First-principles data

## orthorhombic vanadium dioxyfluoride (VO2F) (Pbcm)
r2SCAN+rVV10 results
energy above the convex hull: 44 meV per atom
cohesive energy Ec: 5.51 eV/atom
crystal density: 3.03 g/cm³

## monoclinic Na3AuCl6 (P21/c)
r2SCAN+rVV10 results
energy above the convex hull: 44 meV per atom
cohesive energy Ec: 2.96 eV/atom
crystal density: 3.33 g/cm³
formation energy with SOC: -1.460 eV/atom

## monoclinic GaZrBr7 (Pc)
r2SCAN+rVV10 results
energy above the convex hull: 29 meV per atom
cohesive energy Ec: 3.41 eV/atom
crystal density: 3.73 g/cm³

## monoclinic Ca2CoNpO6 (P21/c)
r2SCAN+U results
energy above the convex hull: 7 meV per atom
crystal density: 6.20 g/cm³
formation energy with SOC: -2.986 eV/atom

## triclinic C6H18Cl2N2O2 (P-1)
r2SCAN+rVV10 results
energy above the convex hull: 132 meV per atom
cohesive energy Ec: 3.97 eV/atom
crystal density: 1.43 g/cm³

## YCu2InO4 (P-3m1)
r²SCAN results
energy above the convex hull: 40 meV per atom
cohesive energy Ec: 5.15 eV/atom
crystal density: 5.64 g/cm³

## monoclinic Rb2YGaSi4O12 (C2/c)
r²SCAN results
energy above the convex hull: 0.0 meV per atom
cohesive energy Ec: 6.02 eV/atom
crystal density: 3.46 g/cm³

## orthorhombic Ag2GeSe2S (Cmc21)
r2SCAN+rVV10 results
energy above the convex hull: 31 meV per atom
cohesive energy Ec: 3.37 eV/atom
crystal density: 5.54 g/cm³

## monoclinic CuMgSi2O6 (C2/c)
r2SCAN+U results
energy above the convex hull: 47 meV per atom
crystal density: 3.87 g/cm³

## monoclinic barium bismuth oxyborate (BaBiBO4) (P21/m)
r²SCAN results
energy above the convex hull: 79 meV per atom
cohesive energy Ec: 5.45 eV/atom
crystal density: 6.69 g/cm³
formation energy with SOC: -2.261 eV/atom

## monoclinic Rb6BrCl5 (C2/m)
r2SCAN+rVV10 results
energy above the convex hull: 7 meV per atom
cohesive energy Ec: 3.31 eV/atom
crystal density: 2.97 g/cm³

## tetragonal Ba2Sr2Sb2O (I4/mmm)
r2SCAN+rVV10 results
energy above the convex hull: 0.0 meV per atom
cohesive energy Ec: 4.28 eV/atom
crystal density: 5.15 g/cm³
formation energy with SOC: -1.884 eV/atom

## C14H12Br2HgN2O4 (C2/c)
r2SCAN+rVV10 results
energy above the convex hull: 248 meV per atom
cohesive energy Ec: 4.85 eV/atom
crystal density: 2.64 g/cm³
formation energy with SOC: -0.264 eV/atom

## monoclinic Cd2Zn2TeSe3 (C2)
r2SCAN+rVV10 results
energy above the convex hull: 25 meV per atom
cohesive energy Ec: 2.78 eV/atom
crystal density: 5.62 g/cm³
formation energy with SOC: -0.696 eV/atom

## monoclinic Cu11Mg4O15 (Pm)
r²SCAN results
energy above the convex hull: 48 meV per atom
cohesive energy Ec: 4.39 eV/atom
crystal density: 5.74 g/cm³

## monoclinic Ag2Al2SeS3 (C2)
r²SCAN results
energy above the convex hull: 3 meV per atom
cohesive energy Ec: 3.91 eV/atom
crystal density: 4.19 g/cm³